{"formula": "AgCd2InS4", "sg": "I-42m", "xc": "a thermal average over PBEsol's bands (fitted to HSE06's, with spin-orbit coupling)", "holes' conductivity mass on HSE06's bands [mₑ]": 0.969}
{"formula": "ZrAuGa", "sg": "F-43m", "case": "carriers: holes", "xc": "a thermal average over PBEsol's bands (fitted to HSE06's, with spin-orbit coupling)", "holes' conductivity mass on HSE06's bands [mₑ]": 1.396}